Calculated properties

crystal	symmetry	theory	result
corundum V<sub>2</sub>O<sub>3</sub>	R-3c, rhombohedral	PBEsol	unit-cell volume (hexagonal axes) 281.3 Å³; number of atoms in the cell 30
molybdenum tungsten selenide MoWSe<sub>6</sub>	Amm2, orthorhombic	LDA	unit-cell volume 378.9 Å³; number of atoms in the cell 16
Pt-Cu compound Pt<sub>27</sub>Cu<sub>5</sub>	Cmmm, orthorhombic	r2SCAN	unit-cell volume (64 atoms) 945.3 Å³
Ca3Pd2Ga2	Pbcm	r2SCAN	unit-cell volume 632.0 Å³; number of formula units Z 4